formula; symmetry; system; functional; result
Ba2MgAsP; Cmc2_1; -; r²SCAN and r²SCAN+rVV10; "largest component of the Pockels tensor 3.75 pm/V; (n³r)_max 84.9 pm/V; maximum n³r/ε with ε along the applied field 5.51 pm/V"
Sc2MgRh3; P-3m1; -; DFT (r2SCAN); "N_3d(EF) of Sc in states/(eV·Sc atom) 0.26; N_4d(EF) of Rh in states/(eV·Rh atom) 0.13"
Ag2HgSiTe4; I-42m; -; derived from r²SCAN and from the RPA on formation and cohesion (on r²SCAN's orbitals); shift in formation energy E_f on going from DFT to RPA 0.025 eV/atom
monoclinic Cu2SiS3; -; -; r²SCAN with independent particles and HSE06's gap, where absorption reaches 1 per μm; photon energy at which the absorption coefficient reaches 1 μm⁻¹ 2.58 eV
spinel Cu2GeO4; I41/amd; -; r²SCAN shifted to the HSE06 gap; "direct-transition absorption onset at α = 1 × 10⁴ cm⁻¹ 4.04 eV; computed absorption edge offset above Eg 0.04 eV; direct-transition absorption onset at α = 10 × 10⁴ cm⁻¹ 4.28 eV; direct optical absorption coefficient α at λ = 589 nm 0.00 per μm; ideal solar cell efficiency for a 0.5 μm thick absorber with direct absorption only 0.0 %"
(H3O)2H2P2O6; Pccn; -; r²SCAN+rVV10; "a-axis hole mass mh,a 1.4 m₀; hole effective mass along c 5.7 m₀"
NaFeI4; I-4; -; r²SCAN with spin–orbit coupling; "mL(Fe) with spins along the c direction 0.117 μ_B; Fe orbital moment for magnetization along the a axis 0.110 μ_B"
ordered AuGaSe1.75Te0.25; P3m1; in the unit cell of In4Ga4Se7Te; DFT (LDA); electronic density of states near the Fermi level (within about 0.4 eV) 0.567 states/eV per atom